Simulation summary

P-4m2 AlInAs2(001) [zincblende (100)] on I-42d CdSnAs2(100), fit 4 was studied in r2SCAN+rVV10 (remark: not checked against measurements), where its VBM of AlInAs2 relative to CdSnAs2 equals -0.23 eV and its CBM of AlInAs2 relative to CdSnAs2 equals 0.90 eV.

Within r2SCAN+rVV10 with HSE06 band edges, the cubic SrSe(100)/cubic InSb(110) heterojunction is found to have a VBM of SrSe relative to InSb of -1.42 eV and a CBM of SrSe relative to InSb of 1.43 eV.

the orthorhombic BaCu2Se2(001)/orthorhombic FeP2(010) heterojunction was studied in r2SCAN+rVV10 with HSE06 band edges, where its VBM of BaCu2Se2 relative to FeP2 equals 0.69 eV and its CBM of BaCu2Se2 relative to FeP2 equals 0.76 eV.

Within r2SCAN+rVV10 with HSE06 band edges, the cubic CaS(100)/rhombohedral Ba3As2O8(01-12) heterojunction is found to have a VBM of CaS relative to Ba3As2O8 of 2.89 eV and a CBM of CaS relative to Ba3As2O8 of 0.0171 eV.

Within r2SCAN+rVV10 with HSE06 band edges, the orthorhombic OsAs2(010)/tetragonal CuInSe2(103) heterojunction is found to have a VBM of OsAs2 relative to CuInSe2 of -0.165 eV and a CBM of OsAs2 relative to CuInSe2 of 0.348 eV.

the orthorhombic CsS(011)/tetragonal SrHBr(001) heterojunction was studied in r2SCAN+rVV10 with HSE06 band edges, where its VBM of CsS relative to SrHBr equals 3.65 eV and its CBM of CsS relative to SrHBr equals 1.58 eV.

Within r2SCAN+rVV10 with HSE06 band edges, the zircon-type TbPO4(110)/tetragonal SnF4(001) heterojunction (remark: 4f levels left out) is found to have a VBM of TbPO4 relative to SnF4 of 2.03 eV and a CBM of TbPO4 relative to SnF4 of 4.39 eV.

I4/mmm Ba2ZnN2(001) on Pnma LaYO3(100) was studied in r2SCAN+rVV10 with HSE06 band edges, where its VBM of Ba2ZnN2 relative to LaYO3 equals 3.38 eV and its CBM of Ba2ZnN2 relative to LaYO3 equals -1.79 eV.

Within r2SCAN+rVV10 with HSE06 band edges, Fm-3m CaF2(111) on Fm-3m K2PdCl6(111) is found to have a VBM of CaF2 relative to K2PdCl6 of -1.29 eV and a CBM of CaF2 relative to K2PdCl6 of 6.06 eV.

the cubic CdS(100)/orthorhombic BaZnOS(010) heterojunction was studied in r2SCAN+rVV10 with HSE06 band edges, where its VBM of CdS relative to BaZnOS equals 0.251 eV and its CBM of CdS relative to BaZnOS equals -1.02 eV.

Within r2SCAN+rVV10 with HSE06 band edges, the cubic PbS(100)/β-TeO3(10-11) heterojunction is found to have a VBM of PbS relative to TeO3 of 3.53 eV.

the cubic CdS(110)/tetragonal AlInP2(100) [zincblende (110)] heterojunction was studied in HSE06 hybrid DFT (remark: not checked against measurements), where its VBM of CdS relative to AlInP2 equals -0.96 eV and its CBM of CdS relative to AlInP2 equals -1.03 eV.